Computed values

Co<sub>2</sub>RhPt<sub>3</sub> [#65]
functional: r2SCAN meta-GGA
N(E<sub>F</sub>): 0.67 per eV per atom

Y6Al2C [Fm-3m]
functional: r2SCAN meta-GGA
N(E<sub>F</sub>): 0.76 per eV per atom

Sc4PdIn3 [P4/mmm]
functional: r2SCAN meta-GGA
N(E<sub>F</sub>): 0.62 per eV per atom

FeCu<sub>6</sub>Zn<sub>3</sub> [#11]
functional: r2SCAN meta-GGA
N(E<sub>F</sub>): 0.34 per eV per atom

SrPt<sub>2</sub>Al [#62]
functional: r2SCAN meta-GGA
N(E<sub>F</sub>): 0.31 per eV per atom

MgAg<sub>6</sub>Zn<sub>2</sub> [#15]
functional: r2SCAN meta-GGA
N(E<sub>F</sub>): 0.26 per eV per atom

La<sub>8</sub>Co<sub>3</sub>Pt [#1]
functional: r2SCAN meta-GGA
N(E<sub>F</sub>): 0.74 per eV per atom

Ca<sub>4</sub>ScS<sub>5</sub> [#139]
functional: r2SCAN meta-GGA
N(E<sub>F</sub>): 0.20 per eV per atom

La<sub>2</sub>Ru [#62]
functional: r2SCAN meta-GGA
N(E<sub>F</sub>): 0.44 per eV per atom

La<sub>5</sub>Ir<sub>2</sub>Sn<sub>2</sub> [#64]
functional: r2SCAN meta-GGA
N(E<sub>F</sub>): 0.76 per eV per atom

La6MgCo2 [C2/m]
functional: r2SCAN meta-GGA
N(E<sub>F</sub>): 0.83 per eV per atom

CrCoIr6 [P4/mmm]
functional: r2SCAN meta-GGA
N(E<sub>F</sub>): 0.77 per eV per atom

Mn<sub>2</sub>Pd<sub>4</sub>GaSb [#166]
functional: r2SCAN meta-GGA
N(E<sub>F</sub>): 0.38 per eV per atom

V<sub>3</sub>Rh [#63]
functional: r2SCAN meta-GGA
N(E<sub>F</sub>): 0.61 per eV per atom

Zr10Bi3Sb3 [P-62m]
functional: r2SCAN meta-GGA
N(E<sub>F</sub>): 0.79 per eV per atom

AuCu3-type GdSn<sub>3</sub>
functional: r2SCAN meta-GGA
N(E<sub>F</sub>): 0.58 per eV per atom